| crystal | symmetry | functional | remark | result |
|---|---|---|---|---|
| Sn | P6_3/mmc, #194 | revPBE | - | cell volume V 298.9 Å³; number of atoms in the cell 8; volume per atom 37.37 Å³ |
| SiAs9 | C2/m | r²SCAN | - | cell volume V 2179 Å³; number of atoms in the cell 40 |
| Y2Rh2IrAuHg2 | Pmmm, #47 | r²SCAN+rVV10 | - | cell volume V (Z = 1) 145.1 Å³ |
| intermetallic RbAlSn | P4/nmm, #129 | r²SCAN | - | cell volume V (6 atoms) 193.7 Å³ |
| Si5C3SnGe | Cm | OFR2 | - | cell volume V 282.8 Å³; number of atoms in the cell 20; volume per atom 14.14 Å³ |
| Fr3At2IBr3Cl3 | Cm, #8 | PET-MAD-S 1.6+D3(BJ) (machine-learned potential) | - | cell volume V 916.0 Å³; number of atoms in the cell 24; volume per atom 38.16 Å³ |
| Li2SiN2 | I-42d, #122 | r²SCAN | - | cell volume V (Z = 4) 184.0 Å³ |
| InAlO3 (indium aluminum oxide) | R3, #146 | MACE-MPA-0 (machine-learned potential) | - | cell volume V (hexagonal axes) 334.6 Å³; number of atoms in the cell 30; volume per atom 11.15 Å³ |
| Pt8Cu3AgGa4 | Immm | r²SCAN | - | cell volume V (Z = 2) 457.7 Å³ |
| ordered Sr0.5Ca0.5CuSi | P4mm, #99 | r²SCAN | - | cell volume V (6 atoms) 123.0 Å³ |
| ilmenite-type TiSnO3 | - | r²SCAN+rVV10 | - | cell volume V (hexagonal axes) 456.6 Å³; number of atoms in the cell 30; volume per atom 15.22 Å³ |
| SrMgCo2Si2 | P-3m1 | LDA | - | cell volume V (6 atoms) 98.31 Å³ |
| YRuRhAs2 (yttrium ruthenium rhodium arsenide) | I-4m2, #119 | PBEsol | - | cell volume V (10 atoms) 170.3 Å³; volume per atom 17.03 Å³ |
| Cs2BaZn2S4 (cesium barium zinc sulfide) | C2/m, #12 | HSE06 | - | cell volume V 549.3 Å³; number of formula units Z 2; volume per atom 30.51 Å³ |
| Bi2CuF12 | P-1 | r²SCAN+rVV10 | - | cell volume V (Z = 1) 198.6 Å³ |
| Cu3Mo2O10 (copper molybdenum oxide) | P2_1/c, #14 | r²SCAN | - | cell volume V (Z = 2) 413.7 Å³; volume per atom 13.79 Å³ |
| MoAlSi | P3212 | r²SCAN | - | cell volume V 127.4 Å³; number of formula units Z 3; volume per atom 14.16 Å³ |
| K2MnH5 (potassium manganese hydride) | P4/mmm, #123 | PBEsol | not the ground state | cell volume V 122.0 Å³; number of formula units Z 1 |
| SrTaSbO6 | P312, #149 | r²SCAN | - | cell volume V 131.2 Å³; number of atoms in the cell 9 |
| intermetallic Zr3Au2In | P4/mmm, #123 | r²SCAN+rVV10+SOC | - | cell volume V (Z = 1) 120.1 Å³ |
| InAl2 | R-3m | HSE12s | - | cell volume V (hexagonal axes, 9 atoms) 210.1 Å³ |
| InGaBP3 | Cm, #8 | PET-OMAD-S+D3(BJ) (machine-learned potential) | - | cell volume V (12 atoms) 212.9 Å³; volume per atom 17.74 Å³ |
| KAcPoTe | P-6m2, #187 | r²SCAN+rVV10 | - | cell volume V (Z = 2) 343.6 Å³; volume per atom 42.95 Å³ |
| CaPbSn2O6 | Amm2 | PBE | - | cell volume V 273.5 Å³; number of formula units Z 2 |
| Sr2OsGeO6 | Fm-3m, #225 | MACE-MPA-0 (machine-learned potential) | - | cell volume V (Z = 4) 489.4 Å³ |
| ilmenite NaBiO3 | R-3 | PBE+D3 | - | cell volume V (hexagonal axes, Z = 6) 452.5 Å³; volume per atom 15.08 Å³ |
| cubic vacancy-ordered double perovskite Rb2TeI6 | - | revTPSS | - | cell volume V 1637 Å³; number of atoms in the cell 36; volume per atom 45.48 Å³ |
| WMoGe2Si2 | P4mm, #99 | PET-MAD-S 1.6 (machine-learned potential) | - | cell volume V 84.89 Å³; number of formula units Z 1; volume per atom 14.15 Å³ |
| NiV2O5 (nickel vanadium oxide) | Amm2, #38 | r²SCAN+U | - | cell volume V (Z = 2) 183.5 Å³ |
| NaBaTiNbO6 | R3m | r²SCAN | - | cell volume V (hexagonal axes, Z = 3) 381.0 Å³ |
| MgP4 | P21/c | r²SCAN+rVV10 | - | cell volume V (Z = 2) 194.6 Å³ |
| SnBiSe3 (tin bismuth selenide) | P2_1/m, #11 | PET-OMat-S (machine-learned potential) | - | cell volume V (10 atoms) 301.3 Å³ |